Simulation summary

- intermetallic CaPdCuZn (R3m, rhombohedral), (11-20)-oriented surface, d_slab = 4.3 Å: r2SCAN work function φ 3.95 eV
- Ag2BeSiS4 (I-4, tetragonal): r²SCANh (remark: without LO-TO splitting) highest phonon wavenumber at q = 0 (without LO–TO splitting) 529 cm⁻¹
- tetragonal KHF2, interstitial Li atom: r²SCAN with HSE06 band edges transition level ε(+/0) measured from the VBM 9.18 eV, transition level ε(+/0) measured down from the CBM 0.22 eV
- Pd3Te4 (R-3m): r²SCAN+rVV10 ε2^inter(3 eV) 6.5, ε2^inter(5 eV) 4.7